Calculations on W2CrTe4Se2 (P3m1, No. 156) (FM) with hybrid DFT (HSE06) yield a maximum spin magnetic moment on a single atom of 3.155 μ_B.
Calculations on Y5ZrAg4 (P4/mmm, No. 123) with DFT (r2SCAN) yield an Y 4d partial density of states at the Fermi level per eV per Y atom of 0.81, a Zr 4d partial density of states at the Fermi level per eV per Zr atom of 1.14 and an Ag 4d partial density of states at the Fermi level per eV per Ag atom of 0.051.
Calculations on BaCaHfZrO6 (F-43m) with DFT (r2SCAN) yield an electron effective mass m* of 0.56 m₀.
With DFT (r2SCAN), we obtain for Ti3NbCo (C2/m, No. 12) a titanium 3d occupation number per atom of 2.9, a barycentre of the filled part of the Ti 3d band referenced to the Fermi energy of -1.60 eV, a niobium 4d occupation number per atom of 4.5, a barycentre of the filled part of the Nb 4d band referenced to the Fermi energy of -1.78 eV, a cobalt 3d occupation number per atom of 7.8 and a barycentre of the filled part of the Co 3d band referenced to the Fermi energy of -2.47 eV.
Calculations on BaB2Se6 (Cmce, No. 64) with HSE06+D3 yield a theoretical VBM–CBM gap of 2.57 eV.
Calculations on Co3Te4 (Fd-3m) with hybrid DFT (HSE06) yield a theoretical minimum direct energy gap of 1.14 eV.
With DFT (r2SCAN), we obtain for CdHg3STe3 (Amm2, No. 38) ((001) biaxial strain, ε = +0.8%) a lowest zone-centre optic mode frequency (negative when imaginary) of 13.57 1/cm.
Calculations on LiUN2 (I4_1/amd, No. 141) with DFT (r2SCAN) yield a constant-volume specific heat capacity at 298 K of 0.296 kJ/(kg K).
Calculations on Co3Rh2NiAl6 (Immm, No. 71) with DFT-PBEsol yield a theoretical VBM–CBM gap of 0.00 eV.
With r²SCAN+rVV10, we obtain for EuOI (P4/nmm) an energy of exfoliation of 16.5 meV Å⁻², an energy per atom required to isolate a layer from the bulk of 44 meV atom⁻¹, a monolayer DOS at EF of 0.68 per eV per atom and a work function of the layer of 6.61 eV.
Calculations on R-3 SbI3(0001) on R-3m GeSb2Te4(0001) with r²SCAN+rVV10 with HSE06 band edges yield a valence band discontinuity ΔEv (positive if higher in SbI3) of -1.66 eV.
With r²SCAN+U, we obtain for MnSb2O4 (P42/mbc) an average Mn vibrational frequency ωav of 196 1/cm, an average Sb vibrational frequency ωav of 159 1/cm and an average O vibrational frequency ωav of 400 1/cm.
With DFT (r2SCAN), we obtain for Nb3Rh2Pt3 (Pmmm) a Fermi-level DOS including spin-orbit effects of 0.64 per eV per atom and a binding energy per atom relative to free atoms (SOC included) of 6.24 eV per atom.
Calculations on the (01-12) surface of NiIr (R-3m) with DFT (r2SCAN) yield a surface formation energy of 2.27 J m⁻².
Calculations on Heusler Rh2MnSi with DFT (r2SCAN) yield an imaginary part of the interband dielectric function at 0.5 eV of 19, an imaginary part of the interband dielectric function at 0.75 eV of 19, an imaginary part of the interband dielectric function at 1 eV of 16, an imaginary part of the interband dielectric function at 1.25 eV of 15, an imaginary part of the interband dielectric function at 1.5 eV of 16 and an imaginary part of the interband dielectric function at 2 eV of 15.
Calculations on TlCu2SnF8 (P-1, No. 2) with hybrid DFT (HSE06) yield a maximum magnitude of the atomic-sphere moment μ(Cu) of 0.43 μ_B.
With DFT (r2SCAN), we obtain for SrNiZn2 (R3m) (remark: metallic, and in good metals electrons carry most of the heat) a bulk modulus divided by modulus of rigidity of 2.49, a speed of sound (longitudinal) of 4.02 km/s, a transverse acoustic velocity of 2.06 km/s, an average sound velocity of 2.30 km/s, a Debye characteristic temperature of 249 K and a minimum lattice thermal conductivity κ_min of 0.60 W/m·K.
With r²SCAN with HSE06 band edges, we obtain for In on Ge's site in Ge3Si13 (P1) (site 1a at 0.5 0.82 0.06) a charge-state transition level (−/0) referenced to the VBM of 0.08 eV and a charge-state transition level (−/0) under the CBM of 1.03 eV.
With r²SCAN+rVV10, we obtain for the (01-1) face of Ba4ZnGaN4 (P-1, No. 2) an E_vac − E_VBM of 2.15 eV.
Calculations on TlNpBr6 (R-3, No. 148) with r²SCAN+rVV10 yield a hole effective mass in the ab plane of 1.6 m₀ and a hole effective mass along the c axis of 1.6 m₀.
With the study of a defect (r²SCAN+rVV10, against HSE06's band edges, with one trapped carrier's self-interaction removed), we obtain for the F interstitial in RbNa2Bi (Pmmn, No. 59) a defect formation energy for a midgap Fermi level, minimized over the allowed atomic chemical potentials of 0.81 eV and an interstitial formation energy at mid-gap (elemental reference) of -4.63 eV.
Calculations on free holes in YBO3 (Cmcm, No. 63) with HSE06 + SOC yield a thermopower S with 1e+18 carriers/cm³ at 600 K of 772 μV/K, a thermopower S with 1e+19 carriers/cm³ at 600 K of 574 μV/K, a thermopower S with 1e+20 carriers/cm³ at 600 K of 376 μV/K and a thermopower S with 1e+21 carriers/cm³ at 600 K of 179 μV/K.
With r²SCAN with HSE06 band edges, we obtain for a missing O atom in powellite (CaMoO4) (growth conditions giving the lowest defect formation energy) (remark: further charges may be stable) a formation energy at the VBM for charge state +2 of -3.98 eV, a formation energy at the VBM for charge state +1 of -1.60 eV and a formation energy at the VBM for charge state 0 of 2.08 eV.
Calculations on Ag2AlTe3 (Cc, No. 9) (at T = 300 K) with r²SCAN+rVV10 yield a median heat-carrier MFP of 60 nm, a median heat-carrier speed of 1.4 km/s and a κ-weighted median phonon relaxation time of 36 ps.